At the MACE-MPA-0 (machine-learned potential) level, BaMg2Au (space group Cmcm, #63) shows a unit cell volume (Z = 4) of 464.8 Å³ and a volume per atom of 29.05 Å³.
According to r2SCAN, Pt4Al3Sn5 (space group P-43m, #215) has a unit cell volume (Z = 1) of 244.1 Å³.
According to PBEsol, ordered SnSe0.5Te0.5 (space group R-3m, #166) has a unit cell volume (hexagonal axes) of 343.3 Å³ and a number of atoms in the cell of 12.
At the GFN1-xTB (tight binding) level, Nb2Se3 (space group P2_1/m, #11) shows a unit cell volume (Z = 2) of 181.7 Å³.
At the PBE level, Ge3Hf3N8 (space group P-6) shows a unit cell volume of 211.4 Å³, a number of atoms in the cell of 14 and a volume per atom of 15.10 Å³.
According to r2SCAN, DyGa2 (space group P6/mmm) has a unit cell volume (Z = 1) of 61.80 Å³ and a volume per atom of 20.60 Å³.
According to r²SCAN+rVV10, Cu6NbWTe8 (space group P-4m2, #115) has a unit cell volume of 405.6 Å³ and a number of formula units Z of 1.
According to MACE-MPA-0 (machine-learned potential), RuCo3 (space group Cmmm, #65) has a unit cell volume of 94.45 Å³ and a number of formula units Z of 2.
At the PBEsol level, RbCu4S3 (space group P4/mmm) shows a unit cell volume of 138.6 Å³, a number of atoms in the cell of 8 and a volume per atom of 17.32 Å³.
According to r²SCAN+U, Ba2FeF6 (space group Cmce) has a unit cell volume (Z = 4) of 649.1 Å³.
According to r²SCAN+rVV10, KHf2As3 (space group P-3m1, #164) has a unit cell volume of 141.1 Å³, a number of atoms in the cell of 6 and a volume per atom of 23.52 Å³.
According to r2SCAN, Mn5GeSi2 (space group Amm2, #38) has a unit cell volume of 417.9 Å³, a number of atoms in the cell of 32 and a volume per atom of 13.06 Å³.
At the r2SCAN level, MnCoP (space group Pnma) shows a unit cell volume (Z = 4) of 135.6 Å³.
At the PBEsol level, PZT 50/50 (space group Pmm2, #25) shows a unit cell volume of 135.9 Å³ and a number of atoms in the cell of 10.
At the HSE06 level, Pb4MgS2Se3 (space group R-3m) shows a unit cell volume (hexagonal axes, Z = 3) of 793.3 Å³.
At the r2SCAN level, In2TeS (space group Ima2, #46) shows a unit cell volume of 477.4 Å³ and a number of formula units Z of 4.